| crystal | space group | functional | remark | result |
|---|---|---|---|---|
| Co2F7 | P-1 | r2SCAN | the magnetic order is undecided | total magnetic moment 0.00 μB/formula unit |
| CsCl-type MnPd | - | LDA | not the ground state | total spin moment 4.28 μB/formula unit |
| Sc8N7 | Fm-3m | PBEsol | - | total magnetization 0.00 μB per formula unit |
| IrCo3Ni | Imm2 | PBEsol | - | magnetic moment 0.00 μB per formula unit |
| RbAg2NbS4 | P-1 | r2SCAN | - | total spin moment 0.00 μB per formula unit |
| L12 Pd3Pb | - | r2SCAN | - | total magnetic moment per formula unit 0.00 μB |
| SnIr3Te5 | P2/m | r2SCAN | - | total magnetic moment 0.00 μB/formula unit |
| CaMg28CoCr2O32 | Fmm2 | HSE06 | the magnetic order is undecided | net magnetic moment 9.00 μB per formula unit |